DFT results

PBEsol run on MgScCu2 (Fm-3m) finished: conventional cell volume = 250.9 Å³, number of atoms in the cell = 16, volume per atom = 15.68 Å³
r2SCAN-L run on ω-Fe finished: unit cell volume = 36.25 Å³, number of atoms in the cell = 3
r2SCAN+rVV10 run on GeIn4STe6 (No. 164) finished: volume of the conventional unit cell = 352.8 Å³, number of formula units Z = 1
PBEsol run on CaSe2 (C2/c) finished: cell volume (12 atoms) = 297.2 Å³, volume per atom = 24.76 Å³
vdW-DF2 run on Nd4InSbS9 (No. 96) finished: conventional cell volume = 3170 Å³, number of atoms in the cell = 120
r2SCAN run on Ba3ZrAl2O9 (No. 164) finished: conventional cell volume (Z = 1) = 193.5 Å³
r2SCAN run on V2Tl (No. 139) finished: volume of the unit cell (Z = 2) = 97.51 Å³
r2SCAN+rVV10 run on C12H12F12 (No. 2) finished: volume of the unit cell = 326.2 Å³, number of formula units Z = 1
r2SCAN run on Pb3Se2Te (No. 164) finished: conventional cell volume = 187.2 Å³, number of formula units Z = 1, volume per atom = 31.20 Å³
PET-MAD-S 1.6 (machine-learned potential) run on Ba2ZrSnO6 (No. 225) finished: conventional cell volume (Z = 4) = 579.0 Å³
optB86b-vdW run on Al2Te5 (No. 12) finished: unit cell volume = 448.6 Å³, number of formula units Z = 2
HISS run on Ba2LaRuO6 (No. 148) (remark: not the ground state) finished: unit cell volume (hexagonal axes, 30 atoms) = 461.6 Å³